Compound & Symmetry & System & Theory & Remark & Average nearest-neighbor distance at the doped site [Å] \\
\hline
K2PbO2 & P-1 & F substituting for O (site 1 of 4), 1 in 16 & HSE06 & doubtful: a label or description may not fit the structure that was computed & 2.503 \\